First-principles data

| Crystal | Space group | Case | Method | Remark | Result |
|---|---|---|---|---|---|
| SrEuNiWO$_6$ | F-43m, No. 216 | - | r2SCAN+U shifted to the HSE06 gap | - | static index of refraction (electronic only) 2.31; electronic contribution to the dielectric constant 5.35; index of refraction n for 589 nm light 2.63; energy at which direct absorption first reaches 1 per micrometre 1.92 eV; calculated excess of the optical onset over the energy gap 0.09 eV; energy at which direct absorption first reaches 10 per micrometre 1.97 eV |
| Hf$_7$ZrO$_{16}$ | P1, No. 1 | - | r²SCAN | - | one-dimensional r.m.s. amplitude of vibration of hafnium atoms at 298 K 0.053 angstrom; one-dimensional r.m.s. amplitude of vibration of zirconium atoms at 298 K 0.054 angstrom; one-dimensional r.m.s. amplitude of vibration of oxygen atoms at 298 K 0.068 angstrom |
| yttrium scandate (YScO$_3$) | Pnma, No. 62 | Sc$_{Y}$ | r2SCAN with HSE06 band edges | further charges may be stable | number of unpaired electrons in the 0 charge state 0.00; number of unpaired electrons in the -1 charge state 1; number of unpaired electrons in the -2 charge state 0.00 |
| Hf2TiZn5 | I4/mmm | - | r²SCAN | - | Hf 5d contribution to N(E$_F$) in states per eV per Hf atom 0.73; Ti 3d contribution to N(E$_F$) in states per eV per Ti atom 0.80; Zn 3d contribution to N(E$_F$) in states per eV per Zn atom 0.010 |
| Mg$_3$ZnS$_4$ | R-3m, No. 166 | - | PBEsol | - | harmonic mean of the directional hole effective masses 0.863 mₑ |
| YPtP | P6$_3$/mmc, No. 194 | - | r²SCAN | - | absorption cross section per unit volume of a small sphere in water from 400 to 700 nm 17 μm²/μm³; absorption cross section per unit volume of a small sphere in water from 700 to 1350 nm 7.6 μm²/μm³ |
| chalcopyrite-ordered InGaAs$_2$ | - | - | r²SCAN | - | binding energy E$_b$ of the Frohlich hole polaron 6 meV; Fröhlich binding energy for electrons 2 meV |
| LaY$_2$Al$_9$ | R-3m, No. 166 | - | r²SCAN | - | stiffness matrix element C$_{11}$ 147 GPa; stiffness matrix element C$_{12}$ 45.3 GPa; stiffness matrix element C$_{13}$ 48.5 GPa; stiffness matrix element C$_{33}$ 158 GPa; stiffness matrix element C$_{44}$ 41.9 GPa; stiffness matrix element C$_{14}$ -10.4 GPa |
| NiCoSe$_4$ | C2/m, No. 12 | - | r2SCAN+rVV10 | - | L* 78; a* 0.00; yellowness (b*) 0.00; CIELAB chroma C* 0.00 |
| Ni$_4$Pd$_{11}$ZnSe$_2$ | P4/mmm, No. 123 | - | r²SCAN | - | cell volume per atom 14.7 Å3/atom |
| Ba$_2$ScTiS$_6$ | R-3m, No. 166 | - | r²SCAN | - | worst-axis resistivity scaling figure of merit ρ$_0$ × λ 65.4 ×10⁻¹⁶ Ω m² |
| SrW4O12 | Im-3m | - | r2SCAN+U | - | strontium electric field gradient (V$_{zz}$) 0.00 ×10²¹ V/m²; tungsten electric field gradient (V$_{zz}$) -7.15 ×10²¹ V/m²; electric field gradient asymmetry η at the tungsten nucleus 0.00; oxygen electric field gradient (V$_{zz}$) 3.47 ×10²¹ V/m²; electric field gradient asymmetry η at the oxygen nucleus 0.39; abs(C$_Q$) for O 2.15 MHz |
| LuAP (LuAlO$_3$) | R-3c, No. 167 | - | r2SCANh | - | calculated minimum vertical band gap 6.928 eV |
| FeCo(110) [Pm-3m]/BeO(10-10) [P6$_3$mc] | - | - | r2SCAN+rVV10 | this method failed a lab check: work of separation | work of separation 1.35 J m⁻² |
| Ni$_2$Sb$_3$Te | Pm, No. 6 | - | r²SCAN | - | density of states at the Fermi level with spin-orbit coupling 0.43 per eV per atom |
| AlSbP (36.4% P) | F-43m, No. 216 | randomly mixed alloy | r2SCAN+rVV10 | - | cell volume per atom 25.6 Å3/atom |